First-principles data

According to PBEsol+DMFT, Na2Pd3 [C2/m] has an electronic heat capacity coefficient γ of 4.985 mJ/(mol K²). At the r²SCAN+rVV10 level, non-crystalline La2O3–SrO (56.2 mol% La2O3, 43.8 mol% SrO) (remark: a learned potential made the glass) shows a vibrational entropy at 300 K of 3.34 k_B per atom and a zero-point energy of 45.4 meV/atom. At the DFT (r2SCAN) level, V5Mo4Au [P4/mmm] shows an energy above hull of 34 meV/atom, a cohesive energy of 5.03 eV/atom, a states at Fermi level of 0.64 per eV per atom, an unenhanced Sommerfeld coefficient of 15.1 mJ/(mol K²), a density of 9.48 g/cm³ and a formation energy with spin-orbit coupling of -0.108 eV/atom. At the r²SCAN+rVV10 level, AgNiTe4 [P2/m] shows an energy above hull of 45 meV/atom, a cohesive energy of 3.11 eV/atom, a states at Fermi level of 0.49 per eV per atom, an unenhanced Sommerfeld coefficient of 7.02 mJ/(mol K²), a density of 7.62 g/cm³ and a formation energy with spin-orbit coupling of -0.098 eV/atom.